When orthorhombic Zn₂TiO₄ (#55) is calculated with DFT (r2SCAN), the unit cell volume is 149.5 Å³, the number of formula units Z is 2 and the volume per atom is 10.68 Å³.
We ran r2SCAN+rVV10 on tetragonal HgZn₃Se₄ (#121) and found that its cell volume is 382.1 Å³, its number of formula units Z is 2 and its volume per atom is 23.88 Å³.
We ran PET-MAD-S 1.6 (machine-learned potential) on Li3LaAg4 (C2/m) and found that its unit cell volume is 311.1 Å³ and its number of formula units Z is 2.
We ran DFT (r2SCAN) on ZnInAl3 (Cm) and found that its conventional cell volume (10 atoms) is 192.6 Å³ and its volume per atom is 19.26 Å³.
We ran DFT (LDA) on tetragonal W₃Fe₅ (#123) and found that its unit cell volume (Z = 1) is 97.70 Å³.
We ran DFT (PBEsol) on rhombohedral NaLuSe₂ (#166) and found that its unit cell volume (hexagonal axes) is 287.9 Å³ and its number of atoms in the cell is 12.
When tetragonal AgCuTl₂Cl₆ (#139) is calculated with DFT (r2SCAN), the unit-cell volume (20 atoms) is 493.2 Å³.
When rhombohedral CaUO₄ is calculated with r2SCAN+U, the conventional cell volume (hexagonal axes) is 229.3 Å³, the number of atoms in the cell is 18 and the volume per atom is 12.74 Å³.
We ran AM05 on tetragonal CsPbIBr₂ (#123) and found that its cell volume V is 225.3 Å³, its number of atoms in the cell is 5 and its volume per atom is 45.05 Å³.
We ran r2SCAN+SOC on tetragonal TaAl₂ (#123) and found that its cell volume (3 atoms) is 63.30 Å³.
We ran SevenNet-0 (machine-learned potential) on hexagonal Cu₅In₃ (#187) and found that its cell volume V is 131.1 Å³ and its number of formula units Z is 1.
We ran DFT (r2SCAN) on cubic HfNbZn₄ (#216) and found that its unit-cell volume is 370.8 Å³ and its number of atoms in the cell is 24.
When 1T-NiTe₂ (#164) is calculated with DFT (PBE), the unit cell volume (Z = 1) is 69.96 Å³.
We ran hybrid DFT (HSE06) on chalcopyrite BeCN2 (I-42d) and found that its unit cell volume is 96.28 Å³ and its number of formula units Z is 4.
We ran DFT (r2SCAN) on monoclinic ZnGa₂TiO₆ (#12) and found that its cell volume V (80 atoms) is 835.2 Å³.
When rhombohedral Nb₂Ti₃Mn (#166) is calculated with DFT (r2SCAN), the cell volume (hexagonal axes) is 291.1 Å³, the number of formula units Z is 3 and the volume per atom is 16.17 Å³.
When La3Mg2Pd3In (Amm2) is calculated with DFT (r2SCAN), the unit-cell volume (Z = 2) is 434.7 Å³.
When tetragonal FePd₂Pt (#123) is calculated with DFT (r2SCAN), the cell volume is 57.92 Å³ and the number of atoms in the cell is 4.
We ran MACE-MPA-0 (machine-learned potential) on orthorhombic Hf₃ZrCN₃ (#47) and found that its conventional cell volume (8 atoms) is 95.36 Å³ and its volume per atom is 11.92 Å³.
When Y2Lu2S5O (C2) is calculated with MACE-MPA-0 (machine-learned potential), the unit cell volume is 450.1 Å³ and the number of formula units Z is 2.
When tetragonal CuBiIn₄ (#123) is calculated with DFT (r2SCAN), the conventional cell volume is 158.0 Å³ and the number of atoms in the cell is 6.
We ran SevenNet-0 (machine-learned potential) on monoclinic BaSr₅SSe₃Te₂ (#8) and found that its unit cell volume is 814.0 Å³, its number of atoms in the cell is 24 and its volume per atom is 33.92 Å³.
When Zn2Mo3O8 (P63mc) is calculated with r2SCAN+U, the cell volume (Z = 2) is 286.0 Å³ and the volume per atom is 11.00 Å³.
We ran DFT (r2SCAN) on rhombohedral CsPt(PO₄)₂ (#148) and found that its cell volume V (hexagonal axes, 36 atoms) is 547.6 Å³.